formula & symmetry & system & method & remark & result \\
\hline
Tl2TeO2F4 & C2/m, no. 12 & (001)-oriented surface & HSE06, as a correction to r2SCAN+rVV10 & the crystal distorts in a learned potential & surface ionisation energy by HSE06 7.14 eV; surface electron affinity by HSE06 3.08 eV \\
Pm-3m KZnF3(110) on P-4m2 CdZnTe2(100) [zincblende (110)], lattice match 2 & - & - & r2SCAN+rVV10 & - & work of separation 0.453 J/m²; shortest distance across 1.96 Å; interface dipole 0.616 eV \\
YbSiF7 & P2_1, no. 4 & - & r2SCAN & - & magnetisation 0.11 T \\
Cd11Ba & I4_1/amd, no. 141 & - & r2SCAN & - & formation energy -0.20 eV per atom \\
CaNi3C4O12 & R32, no. 155 & - & Meep, on r2SCAN+U with the gap of HSE06 & - & wire grid's extinction ratio at 193 nm 8.5 dB; wire grid's transmittance at 193 nm 59 % \\
Sc3Te & P4/mmm, no. 123 & - & r2SCAN & - & unscreened plasma energy of free electrons 2.91 eV; least unscreened plasma energy over polarisations 2.50 eV; lowest plasmon 15.62 eV; sunlight absorbed by an opaque piece 55 %; daylight through a 10 nm film 40 %; width of hyperbolic range 0.00 eV \\
AlIn3Sb4 & Pc, no. 7 & - & HSE06 & - & energy relative to the I-42m order 3.361 meV/atom \\
CoLaSb2 & P4/nmm, no. 129 & (101)-oriented surface & r2SCAN & - & work function 4.28 eV \\